Simulation summary

At the r²SCAN+rVV10 level, C32H34B2N4O4 (space group P-1, #2) shows a formation energy of -0.21 eV/atom.
According to r2SCAN meta-GGA, Y2ScP3 (space group P-3m1) has a formation energy of -1.79 eV/atom.
At the GGA-PBEsol level, YMn2AlC (space group Cmcm, #63) shows a formation energy of -0.21 eV/atom.
According to r2SCAN meta-GGA, Fe2Pd5Au2 (space group C2/m) has a formation energy of -0.11 eV/atom.